Simulation summary

Task: estimate the HSE06 result for Li2CaGeO4 (space group I-42m).
Answer: calculated lowest direct bandgap 6.22 eV